First-principles data

| formula | symmetry | system | theory | result |
|---|---|---|---|---|
| Rb2FeCl4 | I4/mmm | transition: Néel | r2SCAN+U linear response | mean-field Néel temperature T_N from linear-response theory 143 K; Weiss constant θ from linear-response J<sub>ij</sub> -150 K; magnon bandwidth from linear-response theory 19 meV |
| Os<sub>2</sub>PbLi<sub>2</sub>O<sub>7</sub> | I4/mmm | - | r2SCAN linear response, mean field | mean-field Néel temperature T_N from linear-response theory 984 K |
| ThNiO<sub>3</sub> | Pm-3m | - | r2SCAN linear response, mean field | mean-field Néel temperature T_N from linear-response theory 1054 K |
| W3Mo2Cl15 | R-3 | - | r2SCAN linear response, mean field | mean-field Néel temperature T_N from linear-response theory 626 K |
| InTiCl3 | C2/c | - | r2SCAN linear response, mean field | mean-field Néel temperature T_N from linear-response theory 532 K |
| TiTc2O6 | P42/mnm | - | r2SCAN linear response, mean field | mean-field Néel temperature T_N from linear-response theory 359 K |
| NiMnAs<sub>2</sub> | P-3m1 | transition: Néel | PBE linear response, mean field | mean-field Néel temperature T_N from linear-response theory 622 K |
| FeKO<sub>2</sub> | I-42d | - | r2SCAN linear response, mean field | mean-field Néel temperature T_N from linear-response theory 1512 K |